First-principles data

[DFT-r2SCAN] Co1 Si2 Y4 [Cm] (remark: the magnetic order is undecided): magnetic moment = 0.00 μB/formula unit
[DFT-HSE06] Cu12 O16 Ti5 [I23]: magnetic moment = 0.00 μB/formula unit
[WC] Co1 Cu4 Ni5 [P4/mmm] (remark: another spin order may be lower): magnetic moment = 3.08 μB/formula unit
[r2SCAN+D4] Li2 P2 S6 [C2/m]: magnetic moment = 0.00 μB/formula unit
[DFT-HSE06] Fe1 Li1 Mn2 O6 [R3]: magnetic moment = 1.0 μB/formula unit
[DFT (LDA)] Pb2CoZnO2Se2 [P3m1] (remark: not the ground state): magnetic moment = 2.81 μB/formula unit
[DFT-HSE06] Bi1 Ga1 Mg2 O6 [R3]: magnetic moment = 0.00 μB/formula unit
[r2SCAN+rVV10] Al2 Ir4 Sb3 Ta3 [Fmm2]: magnetic moment = 0.00 μB/formula unit
[DFT-r2SCAN] Mn1 Pd15 S16 [I-4]: magnetic moment = 0.00 μB/formula unit
[r2SCAN+rVV10] Br4 Cs2 Mg1 [I4/mmm]: magnetic moment = 0.00 μB/formula unit
[DFT-r2SCAN] H4 Li1 Mn2 [Fd-3m]: magnetic moment = 5.3 μB/formula unit
[DFT-r2SCAN] In1 O4 Os1 [I4_1md]: magnetic moment = 0.00 μB/formula unit
[MS1] Ni3Zn [I4/mmm]: magnetic moment = 1.61 μB/formula unit
[DFT-r2SCAN] Al8 Fe4 La1 [I4/mmm]: magnetic moment = 0.00 μB/formula unit
[r2SCAN+U] Hf1 Mo1 O4 [I4_1/amd]: magnetic moment = 2.00 μB/formula unit
[DFT-r2SCAN] KCaCrO4F [Pna21]: magnetic moment = 0.00 μB/formula unit
[DFT-r2SCAN] Hf2ZrO [Cc]: magnetic moment = 0.00 μB/formula unit
[DFT-r2SCAN] Ba1 H1 S2 V1 [P4/mmm]: magnetic moment = 0.00 μB/formula unit
[DFT-r2SCAN] BiRhSe [P213]: magnetic moment = 0.00 μB/formula unit
[DFT-r2SCAN] K1 Li1 Na1 Pd3 [R3m]: magnetic moment = 0.00 μB/formula unit
[DFT-r2SCAN] Cl1 F3 Pd2 [P-1]: magnetic moment = 0.00 μB/formula unit
[DFT-r2SCAN] Pr3TbO6 [R-3] (remark: 4f moments left out): magnetic moment = 0.00 μB/formula unit
[DFT-r2SCAN] Fe6 Ga1 [R-3m]: magnetic moment = 15.22 μB/formula unit
[r2SCAN+rVV10] VAu3 [P4/mmm]: magnetic moment = 0.00 μB/formula unit